We ran HSE06 hybrid DFT on rock-salt titanium carbide and found that its cell volume is 79.79 Å³ and its number of atoms in the cell is 8.
When DyCu2P2 (space group P-3m1) is calculated with r2SCAN meta-GGA, the volume of the conventional unit cell is 83.65 Å³ and the number of atoms in the cell is 5.
When Cu<sub>3</sub>Ga<sub>3</sub>Al (space group P-3m1) is calculated with DFT (PBEsol), the volume of the conventional unit cell (Z = 2) is 209.9 Å³.
When FeSnPb (space group Ima2) is calculated with SevenNet-l3i5 (machine-learned potential), the conventional cell volume is 251.7 Å³ and the number of atoms in the cell is 12.
We ran PET-MAD-S 1.6 (machine-learned potential) on Mg<sub>2</sub>AgF<sub>5</sub> (space group Cmcm) and found that its conventional cell volume (32 atoms) is 393.1 Å³.
We ran r2SCAN+rVV10 on AgAuSe (space group Fddd) and found that its volume of the conventional unit cell is 1079 Å³ and its number of formula units Z is 16.
When Sr<sub>2</sub>BiNbO<sub>6</sub> (space group P4/mmm) is calculated with DFT (PBEsol), the volume of the unit cell is 150.2 Å³ and the number of formula units Z is 1.
When Fe<sub>2</sub>PtCu (space group P4/mmm) is calculated with r2SCAN meta-GGA, the unit cell volume (4 atoms) is 51.36 Å³ and the volume per atom is 12.84 Å³.
When ZrSi<sub>7</sub> (space group Fm-3m) is calculated with HSE06 hybrid DFT, the volume of the conventional unit cell is 480.9 Å³ and the number of atoms in the cell is 32.
When Zn<sub>3</sub>HgS<sub>4</sub> (space group P-43m) is calculated with DFT (PBEsol), the unit cell volume is 164.9 Å³ and the number of formula units Z is 1.
When ordered Hf<sub>0.5</sub>Ti<sub>0.5</sub>O<sub>2</sub> (space group P2<sub>1</sub>/c) is calculated with DFT-LDA, the cell volume V (12 atoms) is 132.9 Å³ and the volume per atom is 11.07 Å³.
We ran r2SCAN+rVV10 on FeCrF6 (space group P42nm) and found that its cell volume is 190.7 Å³ and its number of formula units Z is 2.
We ran DFT (PBE) on ordered Ta<sub>0.5</sub>Nb<sub>0.5</sub>P (space group Imm2) and found that its unit cell volume (8 atoms) is 127.6 Å³.
We ran DFT-LDA on K<sub>4</sub>CdP<sub>2</sub> (space group R-3m) and found that its unit cell volume (hexagonal axes) is 696.6 Å³ and its number of formula units Z is 3.
When Y6BiSb2O6 (space group Fmmm) is calculated with r2SCAN meta-GGA, the volume of the unit cell (Z = 4) is 1188 Å³ and the volume per atom is 19.81 Å³.
When Ra<sub>2</sub>PtGa (space group R3m) is calculated with r2SCAN meta-GGA, the cell volume V (hexagonal axes) is 489.0 Å³ and the number of formula units Z is 3.
When Ba<sub>2</sub>Y<sub>2</sub>O<sub>5</sub> (space group C2/m) is calculated with r2SCAN meta-GGA, the cell volume is 312.7 Å³ and the number of formula units Z is 2.
When ordered GaSe<sub>0.5</sub>S<sub>0.5</sub> (space group R3m) is calculated with PET-OMat-S+D3(BJ) (machine-learned potential), the unit-cell volume (hexagonal axes, 12 atoms) is 274.7 Å³.
When Ag<sub>2</sub>CdGeTe<sub>3</sub>Se (space group Cm) is calculated with r2SCAN+rVV10, the unit-cell volume is 481.1 Å³ and the number of formula units Z is 2.
We ran r2SCAN+D4 on Yb<sub>2</sub>Ni<sub>12</sub>P<sub>7</sub> (space group P-6) and found that its unit cell volume is 251.2 Å³, its number of formula units Z is 1 and its volume per atom is 11.96 Å³.
We ran PET-OMat-S (machine-learned potential) on Rh<sub>5</sub>Pt<sub>4</sub> (space group I4/mmm) and found that its unit cell volume (Z = 2) is 264.9 Å³.
We ran DFT (PBEsol) on Au<sub>8</sub>CuGe<sub>2</sub> (space group C2/m) and found that its volume of the conventional unit cell is 374.1 Å³ and its number of formula units Z is 2.
We ran MACE-MPA-0 (machine-learned potential) on Ga3AlN4 (space group R-3m) and found that its unit-cell volume (hexagonal axes, 24 atoms) is 225.0 Å³.
We ran r2SCANh on BaSnO2 (space group P21/c) and found that its unit cell volume is 315.4 Å³ and its number of atoms in the cell is 16.
When LiTl<sub>2</sub>PaS<sub>4</sub> (space group P2/m) is calculated with r2SCAN+rVV10, the unit cell volume is 196.5 Å³ and the number of atoms in the cell is 8.
When W3Ge2Si4 (space group Fmm2) is calculated with r2SCAN meta-GGA, the cell volume V is 502.9 Å³, the number of atoms in the cell is 36 and the volume per atom is 13.97 Å³.
We ran HSE06 hybrid DFT on BaCa<sub>2</sub>GaO<sub>4</sub>F (space group I4/mcm) and found that its unit cell volume is 494.2 Å³ and its number of atoms in the cell is 36.
We ran r2SCAN meta-GGA on Ba3MgSn (space group P21/c) and found that its cell volume V (Z = 4) is 862.6 Å³ and its volume per atom is 43.13 Å³.
When Ga<sub>3</sub>AlO<sub>6</sub> (space group R3) is calculated with MACE-MPA-0 (machine-learned potential), the unit-cell volume (hexagonal axes) is 289.0 Å³ and the number of formula units Z is 3.
When BiSe2 (space group P-1) is calculated with r2SCAN+D3(BJ), the unit cell volume (Z = 2) is 176.4 Å³.
We ran r2SCAN meta-GGA on Mn3Ge2Sb (space group Cmcm) and found that its unit cell volume is 430.3 Å³ and its number of atoms in the cell is 24.
When SrMnSeO<sub>6</sub> (space group P312) is calculated with r2SCAN meta-GGA, the cell volume V is 112.7 Å³ and the number of formula units Z is 1.